| compound | space group | functional | unit-cell volume (Z = 4) [Å³] |
|---|---|---|---|
| Nb2VW | #225 | HSE | 258.2 |